Simulation summary

| Crystal | Symmetry | Functional | Unit-cell volume [Å³] | Number of formula units Z | Volume per atom [Å³] |
|---|---|---|---|---|---|
| MnPbNa$_2$P$_2$O$_8$ | P$\bar{3}$m1 | DFT (PBEsol) | 170.9 | 1 | 12.20 |